Compound, Symmetry, Theory, Remark, Result
trigonal Ti9C2O4, "P-3c1, No. 165", r²SCAN, -, unit cell volume (Z = 2) 340.5 Å³
WCr7, P2/m, PW91, -, unit cell volume (Z = 1) 98.03 Å³
tetragonal KTaN2, "I-42d, No. 122", r²SCAN, -, unit cell volume 293.6 Å³; number of formula units Z 4; volume per atom 18.35 Å³
yavapaiite-type BaHf(PO4)2, -, r²SCAN, -, unit cell volume (24 atoms) 357.6 Å³
ilmenite-type lithium metatantalate, "R-3, No. 148", GGA-PBE, -, unit cell volume (hexagonal axes) 345.4 Å³; number of formula units Z 6; volume per atom 11.51 Å³
monoclinic MgZn3S2Se2, "Cm, No. 8", GGA-PBEsol, -, unit cell volume (16 atoms) 345.7 Å³
Na2MgMnF7, Imma, PBE+U, -, unit cell volume (44 atoms) 571.6 Å³; volume per atom 12.99 Å³
rhombohedral SrB2PtO6, "R-3, No. 148", r²SCAN, -, "unit cell volume (hexagonal axes, 30 atoms) 347.6 Å³; volume per atom 11.59 Å³"
monoclinic LaYAg2Te4, "P21, No. 4", r²SCAN, -, unit cell volume (16 atoms) 505.9 Å³
hexagonal WVS2Te2, "P-6m2, No. 187", rev-vdW-DF2, -, unit cell volume (Z = 1) 126.2 Å³
tetragonal YCu4As2, "P42/mnm, No. 136", r²SCAN, -, unit cell volume (Z = 2) 214.2 Å³; volume per atom 15.30 Å³
beta-Sr2CrO4, Pna21, r²SCAN+U, -, unit cell volume 823.8 Å³; number of atoms in the cell 56
rhombohedral Sc4In2YN7, "R3m, No. 160", GGA-PBEsol, -, "unit cell volume (hexagonal axes, 42 atoms) 503.5 Å³; volume per atom 11.99 Å³"
rhombohedral LaZn3Sb3, "R-3, No. 148", HSEsol, -, unit cell volume (hexagonal axes) 1112 Å³; number of formula units Z 6
cubic calcium difluoride, "Fm-3m, No. 225", SCAN+rVV10, -, unit cell volume 160.0 Å³; number of formula units Z 4
cubic RuCoGa2, "Fm-3m, No. 225", WC, -, unit cell volume 201.3 Å³; number of atoms in the cell 16
tetragonal Y2NiBC2, "P4/nmm, No. 129", r²SCAN, -, unit cell volume (12 atoms) 163.0 Å³
orthorhombic Y3Ge4, "Cmcm, No. 63", r²SCAN, -, unit cell volume (Z = 4) 620.5 Å³
trigonal HgAu2TeS, "P31, No. 144", r²SCAN+rVV10, -, unit cell volume 415.7 Å³; number of formula units Z 3; volume per atom 27.71 Å³
tetragonal Ba2SnTiO6, "P4/mmm, No. 123", SevenNet-l3i5 (machine-learned potential), -, unit cell volume 138.9 Å³; number of formula units Z 1
tetragonal Tl4BiSb3, "I4/mmm, No. 139", r²SCAN+D3(BJ), doubtful: it relaxed to a cell whose proportions differ from the given one's by over 8%, unit cell volume 479.6 Å³; number of atoms in the cell 16
spinel mercury chromium selenide, -, r²SCAN, -, unit cell volume (Z = 8) 1270 Å³; volume per atom 22.67 Å³
cubic tricesium hexafluoroaluminate, "Fm-3m, No. 225", PBE0, -, unit cell volume 812.0 Å³; number of formula units Z 4; volume per atom 20.30 Å³
ZnGa2GeN4, I-4, r²SCAN, -, unit cell volume (16 atoms) 181.3 Å³